CuAu(101) on BN(0001) (layered boron nitride structure) by r2SCAN+rVV10 (remark: this method failed its lab check) → work of separation 0.49 J/m², work of adhesion (at most twice the metal's surface energy) 0.49 J/m², contact angle 131 degrees
Ni8Hf [I4/mmm, No. 139] by r2SCAN meta-GGA → magnetic moment 0.38 μB/atom
Ga2Na2GeS6 [Fdd2, No. 43], hole carriers by HSE06 with spin–orbit coupling → Seebeck coefficient at 600 K (doping 1e+18 per cm³) 709 μV/K, Seebeck coefficient at 600 K (doping 1e+19 per cm³) 512 μV/K, Seebeck coefficient at 600 K (doping 1e+20 per cm³) 319 μV/K, Seebeck coefficient at 600 K (doping 1e+21 per cm³) 153 μV/K
Cr3Cu2GeS8 [R-3m, No. 166] by r2SCAN meta-GGA → rms displacement at 298 K (Cu, c) 0.089 Å, rms displacement at 298 K (Cu, perpendicular to c) 0.094 Å, rms displacement at 298 K (Cr, c) 0.074 Å, rms displacement at 298 K (Cr, perpendicular to c) 0.077 Å, rms displacement at 298 K (Ge, c) 0.077 Å, rms displacement at 298 K (Ge, perpendicular to c) 0.088 Å